compound; space group; method; mean atomic volume [A^3/atom]
Y₂NiZnSi₂; Pmm2; r²SCAN; 18.9